Computed values

r²SCAN, harmonic, at constant volume gives Hf₅Si₃ in P6₃/mcm, no. 193 a harmonic heat capacity at 298 K by r2SCAN of 182.4 J/(mol K).